{"formula": "TiPdPt2Si3Ge", "sg": "Pm", "xc": "PET-OMAD-S (machine-learned potential)", "unit cell volume [Å³]": 122.1, "number of atoms in the cell": 8}
{"formula": "Sr2HfTiO6", "sg": "P4/mmm", "xc": "SevenNet-0+D3(BJ) (machine-learned potential)", "unit cell volume [Å³]": 130.0, "number of formula units Z": 1}
{"formula": "CeCu2Ge2", "sg": "I4/mmm", "xc": "PET-OMat-S (machine-learned potential)", "unit cell volume (10 atoms) [Å³]": 176.1}
{"formula": "Fr4Mg2Se3O", "sg": "Cm", "xc": "r2SCAN", "unit cell volume (Z = 2) [Å³]": 720.9, "volume per atom [Å³]": 36.04}
{"formula": "RbAlTi3O8", "sg": "Cm", "xc": "r2SCAN", "unit cell volume (Z = 2) [Å³]": 297.7}
{"formula": "LiPS2", "sg": "P-3m1", "xc": "PBEsol", "unit cell volume (Z = 1) [Å³]": 64.04, "volume per atom [Å³]": 16.01}
{"formula": "divanadium trisulfide (V2S3)", "sg": "C2/c", "xc": "r2SCAN", "unit cell volume [Å³]": 343.6, "number of formula units Z": 4}
{"formula": "magnesium selenide (MgSe)", "sg": "R-3m", "xc": "vdW-DF-cx", "unit cell volume (hexagonal axes) [Å³]": 357.3, "number of formula units Z": 6}
{"formula": "Ge3Sn3P6N2", "sg": "P-6", "xc": "PBE", "unit cell volume [Å³]": 328.1, "number of formula units Z": 1, "volume per atom [Å³]": 23.44}
{"formula": "ThNi2RuBe2", "sg": "Cmmm", "xc": "r2SCAN", "unit cell volume (12 atoms) [Å³]": 159.7}
{"formula": "Ga3NAs2", "sg": "Cm", "xc": "LDA", "unit cell volume [Å³]": 434.5, "number of formula units Z": 4}
{"formula": "Sn4SeS3", "sg": "Pm-3m", "xc": "PBEsol", "unit cell volume [Å³]": 194.3, "number of formula units Z": 1, "volume per atom [Å³]": 24.29}
{"formula": "MnGe4", "sg": "Im-3m", "xc": "MACE-MPA-0 (machine-learned potential)", "unit cell volume [Å³]": 186.3, "number of formula units Z": 2}
{"formula": "Rh7Sn", "sg": "Fm-3m", "xc": "r2SCAN", "unit cell volume (Z = 4) [Å³]": 460.2}
{"formula": "ZnBe3Te4", "sg": "P6_3mc", "xc": "r2SCAN", "unit cell volume [Å³]": 385.0, "number of atoms in the cell": 16}
{"formula": "YCo2Si2", "sg": "I4/mmm", "xc": "r2SCAN", "unit cell volume (Z = 2) [Å³]": 144.3}
{"formula": "Rh5AgIn4", "sg": "P4/m", "xc": "r2SCAN", "unit cell volume (Z = 1) [Å³]": 162.8}
{"formula": "tetragonal Mo5Si3", "sg": "I4/mcm", "xc": "r2SCAN", "unit cell volume (Z = 4) [Å³]": 455.0}
{"formula": "AuAgBr6", "sg": "R-3", "xc": "PBEsol", "unit cell volume (hexagonal axes, Z = 3) [Å³]": 670.9}
{"formula": "DyBi2O4Br", "sg": "P4/mmm", "xc": "r2SCAN", "unit cell volume (8 atoms) [Å³]": 139.0}
{"formula": "SnGe2SiS5", "sg": "Cm", "xc": "PBE", "unit cell volume [Å³]": 404.1, "number of formula units Z": 2, "volume per atom [Å³]": 22.45}
{"formula": "Bi2In2S", "sg": "R-3m", "xc": "AM05", "unit cell volume (hexagonal axes) [Å³]": 402.5, "number of atoms in the cell": 15, "volume per atom [Å³]": 26.83}
{"formula": "Fe2PdAl2B2", "sg": "Cmmm", "xc": "r2SCAN", "unit cell volume [Å³]": 147.6, "number of formula units Z": 2}
{"formula": "RuIr", "sg": "P4/mmm", "xc": "PW91", "unit cell volume [Å³]": 28.24, "number of formula units Z": 1}